Calculated properties

K3LiU2S6 (No. 12) by r2SCAN+rVV10 → Vzz(Li) 0.03 ×10²¹ V/m²
LiMgScBr6 (No. 163) by r2SCAN+rVV10 → Vzz(Br) -15.4 ×10²¹ V/m², asymmetry parameter of the electric field gradient at Br 0.32, magnitude of the Br quadrupole coupling constant 115 MHz, highest NQR transition frequency for Br 58.5 MHz
Sr2TaMoO6 (No. 87) by r2SCAN+U → Vzz(Sr) -5.58 ×10²¹ V/m², asymmetry parameter of the electric field gradient at Sr 0.00, magnitude of the Sr quadrupole coupling constant 41.2 MHz, highest NQR transition frequency for Sr 6.86 MHz, Vzz(Ta) 1.50 ×10²¹ V/m², asymmetry parameter of the electric field gradient at Ta 0.00
Sr3Mn2VO9 (No. 13) by r2SCAN+U → Vzz(Mn) -2.14 ×10²¹ V/m², asymmetry parameter of the electric field gradient at Mn 0.38, magnitude of the Mn quadrupole coupling constant 17.1 MHz, highest NQR transition frequency for Mn 4.99 MHz, Vzz(V) 1.03 ×10²¹ V/m², asymmetry parameter of the electric field gradient at V 0.68
Cs3InO3 (P21/c) by r2SCAN+rVV10 → Vzz(In) 16.1 ×10²¹ V/m², asymmetry parameter of the electric field gradient at In 0.26, magnitude of the In quadrupole coupling constant 301 MHz, highest NQR transition frequency for In 49.9 MHz
LiP5 (No. 33) by r2SCAN → Vzz(Li) 0.139 ×10²¹ V/m², asymmetry parameter of the electric field gradient at Li 0.64, magnitude of the Li quadrupole coupling constant 0.134 MHz, highest NQR transition frequency for Li 0.071 MHz
MnCoRh2 (No. 123) by r2SCAN → Vzz(Mn) 0.23 ×10²¹ V/m², asymmetry parameter of the electric field gradient at Mn 0.00, magnitude of the Mn quadrupole coupling constant 1.82 MHz, highest NQR transition frequency for Mn 0.545 MHz, Vzz(Co) 1.44 ×10²¹ V/m², asymmetry parameter of the electric field gradient at Co 0.00
Na3SrEu2Bi3 (No. 38) by r2SCAN+rVV10 → Vzz(Sr) 4.32 ×10²¹ V/m², asymmetry parameter of the electric field gradient at Sr 0.22, magnitude of the Sr quadrupole coupling constant 31.9 MHz, highest NQR transition frequency for Sr 5.29 MHz, Vzz(Eu) 9.26 ×10²¹ V/m², asymmetry parameter of the electric field gradient at Eu 0.05
CsCaTaS4 (No. 11) by r2SCAN+rVV10 → Vzz(Cs) -5.08 ×10²¹ V/m², asymmetry parameter of the electric field gradient at Cs 0.83, magnitude of the Cs quadrupole coupling constant 0.421 MHz, highest NQR transition frequency for Cs 0.084 MHz, Vzz(Ca) 1.95 ×10²¹ V/m², asymmetry parameter of the electric field gradient at Ca 0.53
PdPt2Bi2 (No. 166) by r2SCAN → Vzz(Pd) -8.00 ×10²¹ V/m², asymmetry parameter of the electric field gradient at Pd 0.00, magnitude of the Pd quadrupole coupling constant 128 MHz, highest NQR transition frequency for Pd 38.3 MHz, Vzz(Bi) 14.7 ×10²¹ V/m², asymmetry parameter of the electric field gradient at Bi 0.00
V2AuAl (P4/mmm) by r2SCAN → Vzz(V) -1.24 ×10²¹ V/m², asymmetry parameter of the electric field gradient at V 0.51, magnitude of the V quadrupole coupling constant 1.56 MHz, highest NQR transition frequency for V 0.326 MHz, Vzz(Al) -1.71 ×10²¹ V/m², asymmetry parameter of the electric field gradient at Al 0.00
BaInBi3 (No. 31) by r2SCAN+rVV10 → Vzz(Ba) 5.00 ×10²¹ V/m², asymmetry parameter of the electric field gradient at Ba 0.23, magnitude of the Ba quadrupole coupling constant 28.5 MHz, highest NQR transition frequency for Ba 14.4 MHz, Vzz(In) -4.32 ×10²¹ V/m², asymmetry parameter of the electric field gradient at In 0.42